La₂S₂Te (P3̄m1) / r2SCAN+D3(BJ)+SOC / unit cell volume (Z = 1) 150.2 Å³
BaSnCO (P3m1) / rev-vdW-DF2 / unit cell volume 82.92 Å³ / number of formula units Z 1
Zr₂FeSi₃ (P6₃/mmc) / HSE06 / unit cell volume (Z = 2) 172.8 Å³
RbPtAg (Aem2) / r2SCAN+rVV10 / unit cell volume (Z = 4) 303.2 Å³
BaSiB₂O₆ (P2₁/c) / r2SCAN / unit cell volume 454.4 Å³ / number of atoms in the cell 40
BaEr₂CuO₅ (Immm) / r2SCAN / unit cell volume 243.0 Å³ / number of formula units Z 2 / volume per atom 13.50 Å³
ScTiN2 (P4/mmm) / SevenNet-0 (machine-learned potential) / unit cell volume 41.82 Å³ / number of atoms in the cell 4 / volume per atom 10.46 Å³
SnO₂ (I4̄2d) / BEEF-vdW / unit cell volume (Z = 4) 272.1 Å³ / volume per atom 22.67 Å³
Li₃Mn₂O₅ (C2/m) / r2SCAN+U / unit cell volume (40 atoms) 345.2 Å³
Tl₂Ba₅Mn₅(SO₄)₁₂ (P2) / r2SCAN+U / unit cell volume (Z = 1) 1038 Å³
Ag₂BeSnTe₄ (I4̄) / r2SCAN / unit cell volume 485.3 Å³ / number of atoms in the cell 16
Sc2TaOs5B2 (P4/mbm) / r2SCAN / unit cell volume (Z = 2) 277.0 Å³
Ti₄PdInC₂ (P6̄m2) / r2SCAN / unit cell volume (Z = 1) 112.2 Å³ / volume per atom 14.03 Å³
GeSSe (P3m1) / LDA / unit cell volume (Z = 1) 60.18 Å³
ZnMoN₂ (P6₃/mmc) / r2SCAN / unit cell volume (Z = 2) 78.16 Å³
Mg2ZrSiO6 (Pmm2) / PBEsol / unit cell volume 118.7 Å³ / number of formula units Z 1 / volume per atom 11.87 Å³
LuGaO₃ (P6₃cm) / HSE06 / unit cell volume 356.1 Å³ / number of formula units Z 6
TaCu (Pm-3m) / LDA / unit cell volume (2 atoms) 28.50 Å³ / volume per atom 14.25 Å³
Sb₂Cl₇F₃ (C2) / r2SCAN+D4 / unit cell volume 1269 Å³ / number of formula units Z 4
TaFeCo2 (P4/mmm) / r2SCAN / unit cell volume (4 atoms) 51.96 Å³
Pb₃Sn₂SeTe₄ (R3̄m) / PBEsol / unit cell volume (hexagonal axes) 943.4 Å³ / number of formula units Z 3
W2S3Se (P3m1) / SevenNet-l3i5+D3(BJ) (machine-learned potential) / unit cell volume 107.7 Å³ / number of formula units Z 1 / volume per atom 17.95 Å³
Sr₂MgCrO₆ (Fm3̄m) / r2SCAN+U / unit cell volume (40 atoms) 459.2 Å³
Rb2CrCl2Br2 (I4/mmm) / SevenNet-l3i5 (machine-learned potential) / unit cell volume (14 atoms) 443.0 Å³